Computed values

EuIn (P4/mmm) by r²SCAN (remark: metallic, and in good metals electrons carry most of the heat) => bulk modulus divided by modulus of rigidity 1.81, P-wave velocity V_P 2.99 km/s, transverse speed of sound 1.69 km/s, average sound speed v_avg 1.88 km/s, θ_D 179 K, κ_L,min 0.36 W/mK